Computed values

compound; symmetry; functional; remark; excess enthalpy over a mechanical mixture of Fmmm Pb4Se3Te and Fmmm Pb4S3Te [meV/atom]
orthorhombic ordered PbSe0.625S0.125Te0.25; F222; vdW-DF-cx; doubtful: it includes the strain energy of another functional's geometry; 3.841